Simulation summary

DFT (r2SCAN) gives crystalline AlTi/amorphous ZrO2, with 2 interfacial O atoms per nm² (remark: a learned potential made the glass; this method failed its lab check) an eWF of 3.703 eV. DFT (r2SCAN) gives Nb4AlC2 (Cmcm) a root-mean-square band velocity at EF of 3.76 10⁵ m/s, an ωp,a of 4.19 eV, a plasma frequency along the b axis of 2.54 eV and an ωp,c of 3.13 eV. DFT (r2SCAN) predicts that ZnPt4Sr2As3 (P-4m2) has an As 4p orbital occupancy per atom of 3.8 and an arsenic 4p band centre (filled states only, Fermi level at zero) of -4.39 eV. PET-MAD-S 1.6 (machine-learned potential) gives ordered Ba2CdSb1.5P0.5 (Cm) a minimum optical phonon frequency ω_min at the Γ point (imaginary modes negative) of 42.20 cm⁻¹. DFT (PBEsol) predicts that CsHBrI (Pm) has a static relative permittivity of 7.0. DFT (r2SCAN) gives AuGd (Cmcm) an elastic stiffness constant C11 of 105 GPa, an elastic stiffness constant C12 of 59.9 GPa, an elastic stiffness constant C13 of 70.3 GPa, an elastic stiffness constant C22 of 137 GPa, an elastic stiffness constant C23 of 75.1 GPa and an elastic stiffness constant C33 of 124 GPa. DFT (r2SCAN) predicts that CaPdAg3 (P21/m) has a density of states at the Fermi level of 0.31 per eV per atom. DFT (r2SCAN) gives PdSrSi2 (Cmcm) an elastic stiffness constant C11 of 122 GPa, an elastic stiffness constant C12 of 54.2 GPa, an elastic stiffness constant C13 of 52.9 GPa, an elastic stiffness constant C22 of 138 GPa, an elastic stiffness constant C23 of 80.5 GPa and an elastic stiffness constant C33 of 140 GPa.